[r2SCAN with HSE06 band edges] pyrochlore-type lanthanum zirconium oxide, native Zr interstitial (Zr(i)), defect formation energy minimized over growth conditions (remark: further charges may be stable): midgap formation energy = -1.55 eV
[r2SCAN] Zn6Ga8Al (P-31m): mean Bader atomic volume of zinc = 16.5 Å3, mean Bader atomic volume of gallium = 19.0 Å3, mean Bader atomic volume of aluminum = 14.6 Å3
[r2SCAN and r2SCAN+rVV10] BaAg2GeSe2S2 (C2): largest electro-optic tensor element r_ij = 4.53 pm/V, (n³r)_max = 75.4 pm/V, largest n³r divided by the dielectric constant along the field = 6.56 pm/V
[r2SCAN + spin-orbit coupling] C9H12N2O3 (P-1): spin splitting ΔE_VB = 0.00 meV, linear-in-k valence-band spin-splitting parameter = 0.00 eV Å, spin-orbit-induced spin splitting in the conduction band = 0.00 meV, spin-splitting coefficient α_CB = 0.00 eV Å